monoclinic AuCaPtSb<sub>2</sub> (space group No. 11) was studied in r²SCAN, where its average imaginary part of the interband relative permittivity (800–2500 nm) equals 35.
orthorhombic La<sub>2</sub>RhSi (space group No. 38) was studied in r²SCAN, where its average imaginary part of the interband relative permittivity (800–2500 nm) equals 35.
orthorhombic Ni<sub>2</sub>RhW (space group No. 59) was studied in r²SCAN, where its average imaginary part of the interband relative permittivity (800–2500 nm) equals 43.
tetragonal BaGaPdZn<sub>2</sub> (space group No. 123) was studied in r²SCAN, where its average imaginary part of the interband relative permittivity (800–2500 nm) equals 14.